At the DFT-PBEsol level, As1 N1 Sr6 [C2/m, monoclinic] shows a unit cell volume (16 atoms) of 608.5 Å³.